Computed values

When the complex formed by a F dopant on an O site and a C dopant on an O site in m-HfO2 is calculated with r2SCAN meta-GGA, the energy of the lowest-lying structure found with net charge -1 and pair distance 4.81 Å, referenced to the closest pair is 0.43 eV.